Computed values

With r2SCAN, we obtain for Mg2Cd3O5 (space group Imm2) a unit cell volume of 288.3 Å³, a number of formula units Z of 2 and a volume per atom of 14.41 Å³.
With r2SCAN+rVV10, we obtain for TcClF3 (space group P-1) a unit cell volume (Z = 2) of 175.2 Å³.
With r2SCAN, we obtain for Mn4Ir2Zn2C (space group P4/mmm) a unit cell volume (9 atoms) of 116.5 Å³ and a volume per atom of 12.95 Å³.
Calculations on CoNi7Al8 (space group Pmmm) with PBE yield a unit cell volume of 192.8 Å³ and a number of atoms in the cell of 16.
Calculations on Ga3P2Sb (space group I-4m2) with PBE+D3 yield a unit cell volume (Z = 2) of 282.6 Å³ and a volume per atom of 23.55 Å³.
Calculations on Ca2PbSnS4 (space group P2/m) with r2SCAN yield a unit cell volume of 197.2 Å³ and a number of atoms in the cell of 8.
With PBEsol, we obtain for In4P3As (space group P-4m2) a unit cell volume of 208.6 Å³ and a number of atoms in the cell of 8.
With r2SCAN, we obtain for AgNbO3 (space group P4mm) a unit cell volume of 62.73 Å³, a number of formula units Z of 1 and a volume per atom of 12.55 Å³.
Calculations on HgZn4S5 (space group R3m) with PBE yield a unit cell volume (hexagonal axes) of 642.7 Å³, a number of atoms in the cell of 30 and a volume per atom of 21.42 Å³.
Calculations on Fe5PtPdNi3 (space group Amm2) with r2SCAN yield a unit cell volume of 245.0 Å³ and a number of formula units Z of 2.
With LDA, we obtain for gamma-TiAl (space group P4/mmm) a unit cell volume of 30.59 Å³ and a number of formula units Z of 1.
With r2SCAN, we obtain for ZrTaRu2 (space group P4/mmm) a unit cell volume of 65.76 Å³, a number of formula units Z of 1 and a volume per atom of 16.44 Å³.
With r2SCAN, we obtain for monoclinic AlNbO4 a unit cell volume of 281.8 Å³ and a number of atoms in the cell of 24.
Calculations on Cr(HF2)3 (space group R-3) with r2SCAN+U+rVV10 yield a unit cell volume (hexagonal axes, Z = 3) of 317.1 Å³.
Calculations on Pb3SnGe2P6 (space group P31m) with PBE+D3(BJ) yield a unit cell volume (12 atoms) of 334.1 Å³.
With LDA, we obtain for AlBNSb (space group Pmm2) a unit cell volume (4 atoms) of 56.29 Å³.
Calculations on CsLiRu2O8 (space group C2/m) with r2SCAN yield a unit cell volume of 419.3 Å³, a number of atoms in the cell of 24 and a volume per atom of 17.47 Å³.
Calculations on Al3N2As (space group P3m1) with OFR2 yield a unit cell volume of 81.91 Å³ and a number of atoms in the cell of 6.
With r2SCAN, we obtain for SrIrO4 (space group P2/c) a unit cell volume of 169.1 Å³ and a number of atoms in the cell of 12.
Calculations on NbRh3Zn2 (space group Cmmm) with r2SCAN yield a unit cell volume (24 atoms) of 341.0 Å³.
With PBEsol, we obtain for rock-salt NbC (space group Fm-3m) a unit cell volume of 88.12 Å³ and a number of atoms in the cell of 8.
Calculations on Hf12IrPt3 (space group Fm-3) with PET-MAD-S 1.6 (machine-learned potential) yield a unit cell volume (Z = 4) of 1242 Å³ and a volume per atom of 19.41 Å³.
With r2SCAN, we obtain for CdMnCr4S8 (space group F-43m) a unit cell volume (56 atoms) of 1057 Å³ and a volume per atom of 18.88 Å³.
With r2SCAN+U, we obtain for Sr2FeRuO6 (space group I4/m) a unit cell volume of 241.2 Å³ and a number of atoms in the cell of 20.